compound	space group	functional	high-frequency relative permittivity	lowest Γ-point optical vibrational wavenumber [cm⁻¹]	highest zone-centre vibrational frequency including the LO shift [cm⁻¹]
Co2BeO4	Fd-3m	DFT (r2SCAN)	6.46	261	773